Computed values

## LiV2O3(OH) (P2_1/m)
r2SCAN+U+rVV10 results
cell volume: 143.0 Å³
number of formula units Z: 2

## hexagonal K2SiF6 (P63mc)
r2SCAN results
cell volume: 247.9 Å³
number of atoms in the cell: 18
volume per atom: 13.77 Å³

## Pb3MnBi2O9 (P-3m1)
HSEsol results
cell volume: 207.9 Å³
number of formula units Z: 1

## cesium manganese iodide (P6_3/mmc)
CHGNet 0.3.0 (machine-learned potential) results
cell volume: 424.2 Å³
number of formula units Z: 2

## CsAgMnF6 (Imma)
r2SCANh results
cell volume (36 atoms): 595.1 Å³

## Na2CuPdBr6 (P21/c)
r2SCAN+U+rVV10 results
cell volume: 482.8 Å³
number of formula units Z: 2

## SnIr2AsSe2 (Pm)
r2SCAN+rVV10 results
cell volume (6 atoms): 116.9 Å³

## body-centered cubic elemental silver
GFN1-xTB (tight binding) results
cell volume: 38.07 Å³
number of atoms in the cell: 2

## CsKPdH4 (I-4m2)
r2SCAN results
cell volume (14 atoms): 310.3 Å³

## Ag3PSe4 (I-42m)
r2SCAN+rVV10 results
cell volume: 394.7 Å³
number of formula units Z: 2

## CsSrGaF6 (P312)
r2SCAN results
cell volume (Z = 1): 187.5 Å³

## TaFeIr2 (I-4m2)
MACE-MPA-0 (machine-learned potential) results
remark: not the ground state
cell volume (Z = 2): 117.7 Å³

## CoTi3Te6 (R-3)
r2SCAN results
cell volume (hexagonal axes): 742.8 Å³
number of formula units Z: 3

## BeCdO2 (I-42d)
PBEsol results
cell volume: 166.4 Å³
number of formula units Z: 4

## NaZr3Te6 (P-31m)
r2SCAN results
cell volume: 331.0 Å³
number of atoms in the cell: 10

## LiCu3Se3 (C2/m)
r2SCAN+rVV10 results
cell volume: 498.1 Å³
number of formula units Z: 4